Simulation summary

Compound	Space group	Case	Functional	Remark	Result
ZnSeO3 (zinc selenite)	#61	-	r2SCAN meta-GGA	without LO-TO splitting	highest zone-center phonon frequency 862 cm-1
Au2YSi	#62	-	r2SCAN meta-GGA	-	interband ε2 (3 eV) 15; interband ε2 (5 eV) 7.5
WBeZn2N4 (123)	#82	-	r2SCAN meta-GGA	may be polar	surface energy 1.76 J/m2
CuLa2CsTeS3	#63	-	r2SCAN+rVV10	-	rms displacement at 298 K (S, a) 0.099 Å; rms displacement at 298 K (S, b) 0.105 Å; rms displacement at 298 K (S, c) 0.091 Å
Nowotny–Juza lithium zinc phosphide	-	-	G0W0 with the Wannier-Mott model (from r2SCAN)	with the binding by the Wannier-Mott model	energy of the lowest direct exciton by G0W0 and the Bethe-Salpeter equation 2.71 eV
Zr2AlSb2	P1	-	r2SCAN+rVV10	-	formation energy -0.67 eV/atom
ZnTiN2 (zinc titanium nitride)	#122	-	DFT-LDA	-	mean electron effective mass 0.73 m_e
IrCuCa2O6	#2	-	r2SCAN+U	-	formation energy -1.88 eV/atom
ZnNiV	#107	-	r2SCAN meta-GGA	-	quadrupole coupling size (Ni) 1.09 MHz; highest NQR line (Ni) 0.570 MHz; field gradient Vzz (Zn) -2.30 ×10²¹ V/m²; field gradient's asymmetry (Zn) 0.07; quadrupole coupling size (Zn) 6.78 MHz; highest NQR line (Zn) 2.03 MHz
wolframite-type magnesium molybdate	#13	germanium on the oxygen site (GeO) (next to 1 Mg and 2 Mo), 1 in every 16 substituted	DFT (PBEsol)	doubtful: two programs disagree under PBEsol	largest spin moment on one atom 0.353 μB
Rb5SiO5H	#12	CB electrons	r2SCAN with spin–orbit coupling	-	highest power factor over relaxation time (300 K) 2.8 ×10¹⁰ W/(m K² s); highest power factor over relaxation time (600 K) 7.6 ×10¹⁰ W/(m K² s); highest power factor over relaxation time (900 K) 12 ×10¹⁰ W/(m K² s)
TiNbMnNi	F-43m	-	r2SCAN meta-GGA	-	density 7.65 g/cm³; cohesive energy 4.86 eV/atom; states at Fermi level 0.544 per eV per atom
BiPt7	#225	-	r2SCAN meta-GGA	-	unscreened plasma energy of free electrons 3.85 eV; lowest plasmon 23.20 eV; plasmonic quality −ε1/ε2 at 633 nm 0.21; sunlight absorbed by an opaque piece 32 %; daylight through a 10 nm film 21 %; mean interband ε2 from 800 to 2500 nm 76
SnRu6La12	#204	-	r2SCAN meta-GGA	-	colour CIELAB (L*) 80; colour CIELAB (a*) 2; colour CIELAB (b*) 1; colour CIELAB (C*) 2
NiRh2MgC	#123	-1.6% isotropic strain within the (110) plane	MACE-MPA-0 (machine-learned potential)	-	lowest optical phonon at the zone centre (negative if imaginary) 69.44 cm⁻¹
Ni4AlCa	#216	-	r2SCAN meta-GGA	-	calculated band gap 0.00 eV
Al2Mg2Te4Se	#164	uniaxially strained by +1% along [1-100], zero transverse strain	r2SCAN+D3(BJ)	-	lowest optical phonon at the zone centre (negative if imaginary) 27.99 cm⁻¹
ZrGa2Sr3O8	#164	-	r2SCAN meta-GGA	-	nearest neighbours (Ga–O) 1.75 Å; nearest neighbours (Zr–O) 2.07 Å; nearest neighbours (Sr–O) 2.24 Å
Zr12CrAlN16	#123	-	DFT (PBEsol)	-	density 6.48 g/cm³; energy above competing phases 27 meV/atom; states at Fermi level 0.16 per eV per atom
AlFeNb6	#200	-	r2SCAN meta-GGA	-	largest spin moment within a sphere 2.44 μB
SrFeP	P4/nmm	-	r2SCAN+rVV10	-	plasma frequency 1.95 eV; rms Fermi velocity 2.65 ×10⁵ m/s; resistivity times mean free path 37.2 ×10⁻¹⁶ Ω m²; lowest plasma frequency 1.80 eV; highest plasma frequency 2.02 eV; resistivity times mean free path along best axis 35.5 ×10⁻¹⁶ Ω m²
Na5Li3Ti2S8	C2/c	-	r2SCAN meta-GGA	-	elastic constant (C46) 1.6 GPa
IrLa	#194	-	r2SCAN meta-GGA	-	colour CIELAB (L*) 74; colour CIELAB (a*) -4; colour CIELAB (b*) 0.00; colour CIELAB (C*) 4
In(101) grown on WN(0001)	-	-	r2SCAN+rVV10	-	work of separation 3.21 J/m²; shortest distance across 2.71 Å; contact potential -1.30 eV